Calculated properties

With r2SCAN+rVV10, we obtain for potassium thulium yttrium selenide (K₃Tm₂YSe₆) (C2/m, no. 12) (remark: 4f levels left out) an E_hull of 1 meV atom⁻¹ and a volumetric mass density of 5.04 g/cm^3.
Calculations on scandium hafnium copper silicide (ScHf₂Cu₄Si₄) (Immm, no. 71) with r²SCAN yield a density of states at the Fermi level of 0.32 per eV per atom.
Calculations on hafnium vanadium bromide (HfVBr₆) (P-31m, no. 162) (temperature: 600 K) with r2SCAN+U+rVV10 yield an ω at 50% κph accumulation (100 nm grains) of 36 cm⁻¹ and an ω at 90% κph accumulation (100 nm grains) of 99 cm⁻¹.
With r2SCAN with HSE06 band edges, we obtain for Si on Ga's site in chalcopyrite Ga2AsP (I-42d) (remark: further charges may be stable) a transition level ε(1+/1-) measured from the VBM of 1.97 eV and a transition level ε(1+/1-) measured down from the CBM of 0.08 eV.
Calculations on PaCo₃ intermetallic (P6₃/mmc, no. 194) with r²SCAN yield a volumetric mass density of 12.37 g/cm^3, a ΔE vs. competing phases of 42 meV atom⁻¹, a cohesive energy of 5.27 eV per atom and a total DOS at the Fermi energy of 0.56 per eV per atom.
Calculations on P on Si's site in La3CuSiS7 (P63) with HSE06 yield a transition level ε(1+/1-) measured from the VBM of 2.14 eV and a transition level ε(1+/1-) measured down from the CBM of 0.54 eV.
With r2SCAN+rVV10, we obtain for Ta₂WTe₂Se₄ (P3m1, no. 156) a plasma frequency ωp of 1.60 eV, a square root of the mean-square Fermi velocity of 2.58 ×10⁵ m/s, a ρ0 × λ of 54.3 ×10⁻¹⁶ Ω m², a plasma frequency along the direction where it is lowest of 0.19 eV, a Drude plasma energy (maximum over directions) of 1.95 eV and a resistivity–mean free path product along the best axis of 36.4 ×10⁻¹⁶ Ω m².
With rev-vdW-DF2, we obtain for β-V2O5 (P21/m) (+2% uniaxial strain along [010]) (remark: doubtful: the result may have an error that comes from the set-up or the analysis) an electron effective mass of 1.08 mₑ.